First-principles data

Calculations on BiK2Cs (Fm-3m, #225) with PET-OMAD-S (machine-learned potential) yield a conventional cell volume (16 atoms) of 655.7 Å³. Calculations on Hg3Cd3S4Se2 (P3m1, #156) with DFT-HSE06 yield a unit cell volume of 323.5 Å³ and a number of formula units Z of 1. Calculations on Sc6Ca4O13 (I-43m, #217) with TM yield a unit cell volume of 833.3 Å³ and a number of formula units Z of 2. With r²SCAN+rVV10, we obtain for Ag2ZnBr4 (Fd-3m) a conventional cell volume (Z = 8) of 1457 Å³ and a volume per atom of 26.01 Å³. With DFT-r2SCAN, we obtain for lanthanum bromide (P63/mmc, #194) a conventional cell volume (8 atoms) of 234.7 Å³ and a volume per atom of 29.34 Å³. With r²SCAN+rVV10, we obtain for EuNd2S4 (I-42d, #122) a unit cell volume (Z = 4) of 633.6 Å³. With r²SCAN+D4, we obtain for diselenium dichloride (P21/c, #14) a unit cell volume (16 atoms) of 475.8 Å³. With DFT-r2SCAN, we obtain for Ni2BaGe2 (I4/mmm, #139) a unit cell volume of 203.1 Å³, a number of formula units Z of 2 and a volume per atom of 20.31 Å³. Calculations on InNb5C2 (Immm, #71) with DFT-r2SCAN yield a volume of the conventional unit cell (16 atoms) of 242.7 Å³ and a volume per atom of 15.17 Å³. With r²SCAN+rVV10, we obtain for Ga2Ru3As5 (I-43m, #217) a unit cell volume (40 atoms) of 646.0 Å³. With DFT-r2SCAN, we obtain for In2GaN3 (P-3m1) a unit cell volume of 69.48 Å³, a number of atoms in the cell of 6 and a volume per atom of 11.58 Å³. Calculations on Cu2Na2SeS (Pmmn, #59) with r²SCAN+rVV10 yield a cell volume V of 221.0 Å³ and a number of formula units Z of 2. Calculations on La3AgSn3 (C2/m) with DFT-PBEsol yield a cell volume of 797.4 Å³, a number of formula units Z of 4 and a volume per atom of 28.48 Å³. With DFT-PBEsol, we obtain for Nb2SrBa3O9 (P-3m1, #164) a unit-cell volume of 232.0 Å³ and a number of formula units Z of 1. Calculations on terbium oxysulfide (P-3m1, #164) with DFT-HSE06 yield a cell volume V (5 atoms) of 83.19 Å³. Calculations on Mn2GeSe4 (I-4) with r²SCAN+rVV10 yield a volume of the unit cell (14 atoms) of 344.8 Å³. Calculations on MoNbO4 (Cmmm, #65) with r²SCAN+U yield a cell volume of 143.6 Å³ and a number of atoms in the cell of 12. With DFT (LDA), we obtain for V3Ta2WC3 (P3m1, #156) a unit cell volume (Z = 1) of 105.1 Å³ and a volume per atom of 11.68 Å³. Calculations on Al2SiC (R3m, #160) with DFT-r2SCAN yield a volume of the conventional unit cell (hexagonal axes, 24 atoms) of 336.7 Å³. Calculations on sulfur (P3121, #152) with DFT-PBEsol (remark: doubtful) yield a volume of the unit cell (3 atoms) of 74.74 Å³ and a volume per atom of 24.91 Å³. Calculations on Bi2Sb2Te3 (R-3m, #166) with DFT-r2SCAN yield a cell volume (hexagonal axes, Z = 3) of 724.9 Å³ and a volume per atom of 34.52 Å³. Calculations on Zn2La6O6Te2Se3 (I-4m2, #119) with DFT-r2SCAN yield a cell volume V (38 atoms) of 831.8 Å³. Calculations on Sn3SrSe4 (Cmmm, #65) with r²SCAN+rVV10 yield a cell volume V of 449.3 Å³ and a number of atoms in the cell of 16. With rev-vdW-DF2, we obtain for cobalt(III) bromide (C2/m, #12) a volume of the conventional unit cell (Z = 4) of 383.7 Å³. Calculations on Ca2NiLi3Ga4 (P-4m2) with r²SCAN+rVV10 yield a unit cell volume of 185.1 Å³, a number of atoms in the cell of 10 and a volume per atom of 18.51 Å³. Calculations on SnAu2BaSe4 (P422, #89) with DFT-r2SCAN yield a volume of the unit cell of 461.6 Å³ and a number of atoms in the cell of 16. Calculations on SrLi2P4O12 (C2, #5) with DFT-HSE06 yield a unit cell volume of 516.0 Å³, a number of formula units Z of 2 and a volume per atom of 13.58 Å³. With r²SCAN+U, we obtain for FeCu3Sr2O5 (Cmcm, #63) a unit cell volume (Z = 4) of 680.7 Å³ and a volume per atom of 15.47 Å³. With EAM (force field), we obtain for Au3Ti2 (C2/m, #12) a cell volume of 177.8 Å³ and a number of atoms in the cell of 10. Calculations on barium triselenide (P-421m, #113) with vdW-DF-cx yield a unit cell volume of 217.4 Å³, a number of formula units Z of 2 and a volume per atom of 27.17 Å³. Calculations on MoCa3O6 (C2/m, #12) with DFT-r2SCAN yield a cell volume V (20 atoms) of 262.3 Å³ and a volume per atom of 13.11 Å³. Calculations on Sn2BiAuCu (P3m1, #156) with DFT-HSE06 yield a cell volume V (Z = 1) of 118.2 Å³.